Computed values

We ran r²SCAN on Ca12 Mg1 Zn5 in Immm and found that its unit cell volume is 1155 Å³ and its number of atoms in the cell is 36.
When ordered Mg0.2Cd0.8O in Cm is calculated with PET-OMAD-S+D3(BJ) (machine-learned potential), the unit-cell volume is 298.1 Å³ and the number of atoms in the cell is 20.
When hexagonal close-packed Zn is calculated with GGA-PBE, the unit-cell volume is 27.31 Å³ and the number of atoms in the cell is 2.
When Hf3 S2 Se3 Te1 in P1 is calculated with rVV10, the unit cell volume is 235.1 Å³ and the number of atoms in the cell is 9.
We ran MS2 on Cu2 Ru1 Ta1 in P4/mmm and found that its volume of the conventional unit cell (Z = 1) is 53.55 Å³.
We ran GGA-PBEsol on MgCuP in F-43m and found that its unit cell volume (12 atoms) is 192.8 Å³.
When CaTiF6 in Fm-3m is calculated with GGA-PBEsol, the unit-cell volume (32 atoms) is 556.6 Å³ and the volume per atom is 17.40 Å³.
We ran HSE on Pt1 Rh1 in R-3m and found that its cell volume (hexagonal axes, 12 atoms) is 172.4 Å³.
When 2H-MoSe2 is calculated with PBE+D3, the unit cell volume (Z = 2) is 118.4 Å³ and the volume per atom is 19.73 Å³.
We ran SevenNet-0 (machine-learned potential) on Al8 Cr1 in I4/mmm and found that its unit cell volume is 275.8 Å³ and its number of atoms in the cell is 18.
We ran r²SCAN on As1 Ca5 Ga2 in I4/mcm and found that its volume of the unit cell is 883.2 Å³ and its number of formula units Z is 4.
When Cl3 Ta1 in C2/m is calculated with r2SCAN+D3, the unit cell volume (16 atoms) is 370.2 Å³.
When V2Pt3 in I4/mmm is calculated with r2SCAN+D4, the cell volume is 141.5 Å³ and the number of atoms in the cell is 10.
When O5 P2 in P321 is calculated with r²SCAN, the cell volume V is 140.0 Å³ and the number of atoms in the cell is 14.
We ran PET-OMat-S (machine-learned potential) on LiPbTiH6 in P42/mmc and found that its unit cell volume is 209.5 Å³ and its number of formula units Z is 2.
When Br1 H8 I1 N2 in P4mm is calculated with r2SCAN+D3(BJ), the volume of the conventional unit cell (12 atoms) is 147.8 Å³.